trigonal sodium strontium tantalum oxide NaSr₈Ta₃O₁₅ (P3)
functional: r2SCAN meta-GGA
atomic volume: 16 Å3/atom

tetragonal TaMoIr₂ intermetallic (P4/mmm)
functional: r2SCAN meta-GGA
small-sphere absorption in water over the 400–700 nm range: 9.1 μm²/μm³
small-sphere absorption in water over the 700–1350 nm range: 5.7 μm²/μm³